DFT results

Calculations on B2 PdAl in Pm-3m (-0.8% biaxial strain in the (001) plane) with HSE06 (remark: doubtful: the k-mesh, or the interpolation on it, may be too coarse) yield a strain energy per atom of 0.908 meV atom⁻¹ and a half-trace of the in-plane stress tensor (compression negative) of -1.060 GPa.

Calculations on SrPd2Bi intermetallic in Pmmn, #59 with r2SCAN+rVV10 yield a DOS at EF with SOC of 0.52 per eV per atom.

With HSE06, we obtain for CdZn2O3 (cadmium zinc oxide) in Cmc2_1, #36 a volume of 13 A^3/atom.

With r2SCAN, we obtain for Cu2GaAlO4 (copper gallium aluminum oxide) in P-3m1, #164 (evaluated at temperature T = 300 K) a lattice heat conductivity of 39 W m⁻¹ K⁻¹, a lattice thermal conductivity κl in the absence of isotopic disorder of 40 W m⁻¹ K⁻¹, a phonon thermal conductivity for a grain size of 100 nm of 18 W m⁻¹ K⁻¹, a phononic thermal diffusivity of 13 mm²/s, a heat capacity at constant volume (Cv) of 2.95 MJ/(m³ K) and a specific-heat-weighted anharmonic phonon linewidth in percent of frequency of 1.6.

With r2SCAN, we obtain for Na3ScCr2S6 (sodium scandium chromium sulfide) in C2/m, #12 an energy above the convex hull of 16 meV atom⁻¹, an energy of cohesion of 4.17 eV atom⁻¹ and a mass density of 3.06 g/cm3.

Calculations on trigonal PtSe2(0001)/A15 W(111) with r2SCAN+rVV10 yield an interface separation energy of 2.66 J m-2, a shortest distance across the interface of 2.54 Å and a ΔΦ (film relative to the substrate) of 0.50 eV.

With r2SCAN+rVV10, we obtain for NbV2MoTe8 in Pmm2 a V-projected spin moment magnitude from a calculation with spin-orbit coupling of 1.23 μB, a Mo-projected spin moment magnitude from a calculation with spin-orbit coupling of 0.27 μB and a net μ_spin (SOC) of 1.51 μB per formula unit.

With r2SCAN, we obtain for HfNb2Mo3 intermetallic in P4/mmm, #123 a DOS at EF with SOC of 0.98 per eV per atom.